1. CuAlTiS4 in Imma: DFT (r2SCAN) L* value 59, a* (CIELAB colour) 9, b* value 6, C* 10
2. orthorhombic Sc$_3$Sn$_7$ in Cmmm, orthorhombic: DFT (r2SCAN) L* value 84, a* (CIELAB colour) 0.00, b* value 1, C* 1
3. BaZn2In2 in I4/mmm: DFT (r2SCAN) L* value 80, a* (CIELAB colour) 2, b* value 0.00, C* 2
4. tetragonal HfMnAl$_5$ in P4/mmm, tetragonal: DFT (r2SCAN) L* value 79, a* (CIELAB colour) 2, b* value 5, C* 5
5. BaMg9Al2 in I41/amd: DFT (r2SCAN) L* value 90, a* (CIELAB colour) 0.00, b* value -2, C* 2
6. orthorhombic Ca$_4$Pd$_3$Ag in Pmm2, orthorhombic: DFT (r2SCAN) L* value 79, a* (CIELAB colour) 1, b* value 8, C* 8
7. monoclinic AgMo$_6$Te$_6$ in C2/m, monoclinic: r2SCAN+rVV10 L* value 72, a* (CIELAB colour) 3, b* value -4, C* 5
8. tetragonal Nb$_3$Pd$_2$ in I4/mmm, tetragonal: DFT (r2SCAN) L* value 82, a* (CIELAB colour) 2, b* value 5, C* 5
9. monoclinic Au$_8$Ga$_2$Ge in C2/m, monoclinic: DFT (r2SCAN) L* value 89, a* (CIELAB colour) -1, b* value 4, C* 4
10. Fe7Ni2 in P-3m1: DFT (r2SCAN) L* value 81, a* (CIELAB colour) 1, b* value 4, C* 4
11. rhombohedral Zr$_3$MoAl$_8$ in R3m, rhombohedral: DFT (r2SCAN) L* value 78, a* (CIELAB colour) 1, b* value 0.00, C* 1
12. tetragonal HfZr$_2$Al in P4/mmm, tetragonal: DFT (r2SCAN) L* value 80, a* (CIELAB colour) 2, b* value 10, C* 10
13. Ca2Pt4Ga3Al in P-4m2: DFT (r2SCAN) L* value 86, a* (CIELAB colour) -3, b* value 11, C* 11
14. tetragonal LaCr$_2$Si$_2$C in P4/mmm, tetragonal: DFT (r2SCAN) L* value 75, a* (CIELAB colour) 0.00, b* value 1, C* 2
15. hexagonal YScB$_4$ in P6/mmm, hexagonal: DFT (r2SCAN) L* value 66, a* (CIELAB colour) 4, b* value -2, C* 4
16. tetragonal LaRu$_4$Ge$_6$ in I$\bar{4}$2m, tetragonal: DFT (r2SCAN) L* value 75, a* (CIELAB colour) -3, b* value -2, C* 3
17. monoclinic Hf$_3$Pd$_2$Si$_4$ in C2/m, monoclinic: DFT (r2SCAN) L* value 76, a* (CIELAB colour) 0.00, b* value 3, C* 3
18. tetragonal Ti$_8$Ta in I4/mmm, tetragonal: DFT (r2SCAN) L* value 76, a* (CIELAB colour) 2, b* value 1, C* 2
19. tetragonal Cu$_3$In in I4/mmm, tetragonal: DFT (r2SCAN) L* value 80, a* (CIELAB colour) 9, b* value 2, C* 9
20. orthorhombic LaPdCuAl$_5$ in Imm2, orthorhombic: DFT (r2SCAN) L* value 83, a* (CIELAB colour) -2, b* value 1, C* 3
21. orthorhombic Y$_2$RuIrGa in Imm2, orthorhombic: DFT (r2SCAN) L* value 74, a* (CIELAB colour) 4, b* value -1, C* 4
22. orthorhombic NbFeP in Pnma, orthorhombic: DFT (r2SCAN) L* value 80, a* (CIELAB colour) 0.00, b* value 4, C* 4
23. tetragonal Zr$_5$Ni$_4$Al in P4/m, tetragonal: DFT (r2SCAN) L* value 79, a* (CIELAB colour) 2, b* value 0.00, C* 2
24. Y4Ni4In in C2/m: DFT (r2SCAN) L* value 80, a* (CIELAB colour) 2, b* value 3, C* 3
25. BaZn2Al2 in I4/mmm: DFT (r2SCAN) L* value 80, a* (CIELAB colour) -3, b* value 3, C* 4
26. orthorhombic Sc$_2$RhSn$_6$ in Cmmm, orthorhombic: DFT (r2SCAN) L* value 80, a* (CIELAB colour) 2, b* value 0.00, C* 2
27. rhombohedral SrPd$_4$Zn$_2$Al in R$\bar{3}$m, rhombohedral: DFT (r2SCAN) L* value 81, a* (CIELAB colour) 2, b* value 10, C* 10
28. hexagonal Sc$_3$Ni$_2$PdGa$_3$ in P$\bar{6}$2m, hexagonal: DFT (r2SCAN) L* value 79, a* (CIELAB colour) -7, b* value 5, C* 9
29. orthorhombic CaLa$_2$Cu$_2$Zn$_2$Si$_4$ in Immm, orthorhombic: DFT (r2SCAN) L* value 77, a* (CIELAB colour) -1, b* value 2, C* 3
30. monoclinic ordered In$_{0.2}$Ga$_{0.6}$Al$_{0.2}$ in C2/m, monoclinic: DFT (r2SCAN) L* value 93, a* (CIELAB colour) 0.00, b* value -1, C* 1
31. orthorhombic HfZr$_2$Rh$_2$CuAl$_3$ in Amm2, orthorhombic: DFT (r2SCAN) L* value 80, a* (CIELAB colour) -1, b* value 2, C* 2
32. orthorhombic SrMgAg$_2$Ge in Imm2, orthorhombic: DFT (r2SCAN) L* value 77, a* (CIELAB colour) -1, b* value -5, C* 5